First-principles data

1. Y4MgAu5 (space group P4/mmm): r²SCAN B0 91 GPa
2. Zr6Ga2Al (space group P-62m): GGA-PBEsol atomic volume 20.3 Å³/atom
3. tetragonal B1 In2 N7 Sc4 (space group I4mm, No. 107): r²SCAN mass per unit volume 5.405 g cm⁻³, average nearest-neighbor distance ⟨dNN⟩ 2.004 angstrom, a-axis lattice constant 3.251 angstrom, cell length c 30.12 angstrom, average distance from the B site to its 6 nearest neighbors 2.062 angstrom
4. orthorhombic Ga1 Pd6 Zr1 (space group Amm2, No. 38): r²SCAN mass per unit volume 10.80 g cm⁻³, average nearest-neighbor distance ⟨dNN⟩ 2.742 angstrom, a-axis lattice constant 7.849 angstrom, unit-cell edge length b 5.602 angstrom, cell length c 16.78 angstrom
5. orthorhombic Ba1 Cl4 Zn1 (space group Pbcn, No. 60): r2SCAN+rVV10 Zn quadrupolar coupling constant CQ (absolute value) 4.89 MHz, frequency of the uppermost Zn NQR line 1.43 MHz
6. cubic Al1 N1 (space group F-43m, No. 216): a model fitted to full electron-phonon transport (PBEsol, on bands fitted to HSE06's, with spin-orbit coupling) (remark: not converged) maximum p-type power factor (direction-averaged, from a model fitted to full matrix elements) 58 μW/(cm K²)
7. monoclinic H1 I2 Sr1 (space group C2/m, No. 12): r2SCAN+SOC energy separation of the spin-split valence bands 0.00 meV, spin-splitting coefficient αVB 0.00 eV Å, spin-splitting energy ΔE (CB) 0.00 meV, spin-splitting parameter α of the conduction band 0.00 eV Å
8. tetragonal Cd1 Li2 Si1 Te4 (space group I-42m, No. 121): PET-OMat-S (machine-learned potential) (remark: without LO-TO splitting) ω_max(Γ) 362 cm⁻¹
9. orthorhombic Al1 C2 N4 Na1 (space group Pbcn, No. 60): r²SCAN ΔE_hull 0.0 meV atom⁻¹, cohesive energy Ec 5.50 eV per atom, mass per unit volume 2.48 g cm⁻³
10. YbAg3Al2 (space group Cmmm): r²SCAN unscreened Drude plasma energy 4.79 eV, lowest principal unscreened plasma frequency 4.43 eV, lowest plasmon energy 10.90 eV, localized surface plasmon resonance quality factor −ε1/ε2 at 633 nm 0.46, solar absorptance αs (opaque) 33 %, VLT (10 nm film) 35 %
11. monoclinic O9 V2 Zn4 (space group P2_1, No. 4), Al_Zn, site at 0.28 0.7 0.39, multiplicity 2, Wyckoff letter a: r2SCAN with HSE06 band edges (remark: further charges may be stable) zero-phonon line for hole capture in charge state 0 2.96 eV, Franck–Condon shift for hole capture at charge 0 0.80 eV, avg. phonon energy (h⁺ capture at q = 0) 76 meV, lower bound on the Huang–Rhys factor S for hole capture in charge state 0 10.6, classical barrier height Eb for nonradiative h⁺ capture at q = 0 1.45 eV, PL peak position for radiative hole capture by the 0 charge state 2.16 eV
12. tetragonal Ag1 Ga1 Mg2 Te4 (space group I-42m, No. 121): HSE calculated smallest direct band-gap energy Eg,dir 2.18 eV, calculated Eg^SOC 1.94 eV